Within DFT-HSE06, Li₂ZnSnSeTe₃ (Cm) is found to have a volume of the conventional unit cell (16 atoms) of 470.2 Å³ and a volume per atom of 29.39 Å³.